When Pb₂SnZnS₄ (#6) is calculated with MACE-MPA-0 (machine-learned potential) (remark: doubtful: it relaxed to a cell whose proportions differ from the given one's by over 8%), the conventional cell volume is 235.0 Å³ and the number of formula units Z is 1.